compound  symmetry  functional  bulk modulus K [GPa]
K₂Cd(SeO₃)₂  R-3m  r2SCAN meta-GGA  51
CuAg₂C₃N₃SeS₂  Cm  SevenNet-0 (machine-learned potential)  22
Y₅Co₂O₁₂  P1  r2SCAN+U  167
Y₃RuAl₃Ge₂  P-62m  r2SCAN meta-GGA  97